Calculated properties

Co₆ScGe₆ in P6̄2m, hexagonal, (101̄0) facet, outermost layer 2 Ge, subsurface 2 Co and, on the other side, outermost layer ScCo₂Ge₂, subsurface 2 Ge
functional: r2SCAN
mean surface energy: 1.63 J/m²
mean tensile surface stress averaged over directions: 0.6 N/m

La₂CP in P1, triclinic, (100) facet, outermost layer La, subsurface 2 P and, on the other side, outermost layer La, subsurface P and La
functional: r2SCAN
mean surface energy: 0.97 J/m²
mean tensile surface stress averaged over directions: 0.7 N/m

In₃AuYb₃Ge₂ in P6̄2m, hexagonal, (112̄0) facet, outermost layer 2 In, subsurface AuGe₂ and, on the other side, outermost layer In, subsurface 2 Yb
functional: r2SCAN
mean surface energy: 0.93 J/m²
mean tensile surface stress averaged over directions: 0.8 N/m

Al₄Ga₃MgBa₂ in P4̄m2, tetragonal, (001) facet, outermost layer Ba, subsurface Ga and, on the other side, outermost layer Al, subsurface MgGa
functional: r2SCAN
mean surface energy: 1.00 J/m²
mean tensile surface stress averaged over directions: 0.6 N/m

ZnCuRhMg₃Y₃ in P6̄, hexagonal, (0001) facet, outermost layer Mg₃RhZn, subsurface Y₃Cu and, on the other side, outermost layer Y₃Cu, subsurface Mg₃RhZn
functional: r2SCAN
mean surface energy: 1.18 J/m²
mean tensile surface stress averaged over directions: 1.1 N/m

Mn₁₂Dy in I4̄m2, tetragonal, (110) facet, outermost layer 2 Mn, subsurface 2 Mn and 2 Mn and, on the other side, outermost layer DyMn₂, subsurface 2 Mn
functional: r2SCAN
mean surface energy: 1.71 J/m²
mean tensile surface stress averaged over directions: 0.8 N/m

Ga₃PtSr₂ in P6̄m2, hexagonal, (101̄2) facet, outermost layer PtGa, subsurface Sr and, on the other side, outermost layer 2 Ga, subsurface Sr
functional: r2SCAN
mean surface energy: 0.78 J/m²
mean tensile surface stress averaged over directions: 0.3 N/m

LuCoC in P42/mmc, (100) surface, ending in Lu2C over Co2C and, on the other side, ending in Co2C over Lu2C
functional: r2SCAN
mean surface energy: 2.26 J/m²
mean tensile surface stress averaged over directions: 0.7 N/m